{"formula": "Y4SiSb2", "sg": "I-42d", "xc": "r2SCAN+rVV10", "relative change in magnetic moment per unit volumetric strain, (dM/M)/(dV/V)": 1.62, "hydrostatic bulk modulus [GPa]": 70.1}
{"formula": "CaCeAg2Cl8", "sg": "P2/m", "xc": "hybrid DFT (HSE06)", "calculated bandgap energy [eV]": 1.3}